1. Al$_2$GaNi (space group Pnma): DFT-r2SCAN r²SCAN fraction of the positive part of CTE(300 K) compensated by modes with γ$_i$ < 0 0.00 %, α$_V$/3 at room temperature (r2SCAN, full QHA) 13.2 ppm/°C